Calculations on (O2)ZrF5 (space group Cmmm) with r2SCAN+rVV10 yield a hole mass m_h along the layers of 1.8 m₀, a valence-band density-of-states effective mass of 3.2 m₀, a valence band effective density of states N_v at room temperature of 1.4e+20 cm⁻³, a splitting between the top valence band and the next same-spin band of 0.18 eV and a splitting between the highest spin-up and highest spin-down valence states of 0.05 eV. With r2SCAN+rVV10, we obtain for NbP₂S₆ (space group P1, #1) a hole mass m_h along the layers of 4.8 m₀, a valence-band density-of-states effective mass of 6.6 m₀, a valence band effective density of states N_v at room temperature of 4.3e+20 cm⁻³, a splitting between the top valence band and the next same-spin band of 0.94 eV and a splitting between the highest spin-up and highest spin-down valence states of 0.95 eV.